First-principles data

According to DFT (r2SCAN), C15 HfNi2 has a volume-normalised absorption cross-section of a small spherical particle in water over 400–700 nm of 14 μm²/μm³ and a volume-normalised absorption cross-section of a small spherical particle in water over 700–1350 nm of 2.4 μm²/μm³.
According to DFT (r2SCAN), Sr2Ir4InSn3 (space group P-4m2) has a volume-normalised absorption cross-section of a small spherical particle in water over 400–700 nm of 23 μm²/μm³ and a volume-normalised absorption cross-section of a small spherical particle in water over 700–1350 nm of 5.3 μm²/μm³.
According to DFT (r2SCAN), VRhIrZn (space group F-43m) has a volume-normalised absorption cross-section of a small spherical particle in water over 400–700 nm of 7.2 μm²/μm³ and a volume-normalised absorption cross-section of a small spherical particle in water over 700–1350 nm of 3.0 μm²/μm³.
According to DFT (r2SCAN), La3Mg3Ir2Pt (space group P-62m) has a volume-normalised absorption cross-section of a small spherical particle in water over 400–700 nm of 17 μm²/μm³ and a volume-normalised absorption cross-section of a small spherical particle in water over 700–1350 nm of 5.2 μm²/μm³.
According to DFT (r2SCAN), Y3Ni2Cu4 (space group C2/m) has a volume-normalised absorption cross-section of a small spherical particle in water over 400–700 nm of 18 μm²/μm³ and a volume-normalised absorption cross-section of a small spherical particle in water over 700–1350 nm of 5.3 μm²/μm³.
At the DFT (r2SCAN) level, Mn2Ni3Si (space group P63/mmc) shows a volume-normalised absorption cross-section of a small spherical particle in water over 400–700 nm of 14 μm²/μm³ and a volume-normalised absorption cross-section of a small spherical particle in water over 700–1350 nm of 3.8 μm²/μm³.
At the DFT (r2SCAN) level, SrNiRhSb2 (space group P4/nmm) shows a volume-normalised absorption cross-section of a small spherical particle in water over 400–700 nm of 29 μm²/μm³ and a volume-normalised absorption cross-section of a small spherical particle in water over 700–1350 nm of 7.9 μm²/μm³.
At the DFT (r2SCAN) level, Ca2Ag3Ge (space group Fmmm) shows a volume-normalised absorption cross-section of a small spherical particle in water over 400–700 nm of 27 μm²/μm³ and a volume-normalised absorption cross-section of a small spherical particle in water over 700–1350 nm of 6.4 μm²/μm³.
According to DFT (r2SCAN), Pd3BiP (space group Pnma) has a volume-normalised absorption cross-section of a small spherical particle in water over 400–700 nm of 16 μm²/μm³ and a volume-normalised absorption cross-section of a small spherical particle in water over 700–1350 nm of 4.1 μm²/μm³.
At the DFT (r2SCAN) level, Y4AsP2S (space group P2/m) shows a volume-normalised absorption cross-section of a small spherical particle in water over 400–700 nm of 9.7 μm²/μm³ and a volume-normalised absorption cross-section of a small spherical particle in water over 700–1350 nm of 15 μm²/μm³.
At the DFT (r2SCAN) level, BaAu2Zn (space group R-3m) shows a volume-normalised absorption cross-section of a small spherical particle in water over 400–700 nm of 30 μm²/μm³ and a volume-normalised absorption cross-section of a small spherical particle in water over 700–1350 nm of 5.6 μm²/μm³.
According to DFT (r2SCAN), In2Ga4Al (space group Cmmm) has a volume-normalised absorption cross-section of a small spherical particle in water over 400–700 nm of 2.3 μm²/μm³ and a volume-normalised absorption cross-section of a small spherical particle in water over 700–1350 nm of 0.65 μm²/μm³.